Formula, Symmetry, System, Theory, Result
Ag2HgGeSe4, I-42m, "(100) surface, 8.8 Å film", vdW-DF-C09, surface electron affinity 4.96 eV
Cs2SnAs2O6, P-3m1, -, r2SCAN, rms displacement along one axis at 298 K (Cs) 0.152 Å; rms displacement along one axis at 298 K (Sn) 0.091 Å; rms displacement along one axis at 298 K (As) 0.093 Å; rms displacement along one axis at 298 K (O) 0.109 Å
bertrandite (Be₄Si₂O₉H₂), -, -, r2SCAN, largest Pockels coefficient 0.98 pm/V; largest n3r 4.14 pm/V; largest n3r over the permittivity along the field 0.77 pm/V
alpha-IrV, "Cmmm, #65", -, "r²SCAN, corrected for spin-orbit coupling", energy of formation -0.60 eV/atom
"P-6m2 TaN(11-20) on P42/mnm TaO2(100), fit 2", -, -, r²SCAN+rVV10, work of separation 2.73 J/m²; shortest distance across 2.08 Å; contact potential 0.295 eV
K2Ti3O7, P21/m, -, r²SCAN+U, bulk modulus 98 GPa
Zn₂Au₂Cu₃, "C2/m, #12", -, r2SCAN, interband ε2 (0.5 eV) 101; interband ε2 (0.75 eV) 60; interband ε2 (1 eV) 28; interband ε2 (1.25 eV) 16; interband ε2 (1.5 eV) 11; interband ε2 (2 eV) 6.1
Al₄PtRh₂Ni, "R-3m, #166", -, r2SCAN, net moment 0.00 μB/atom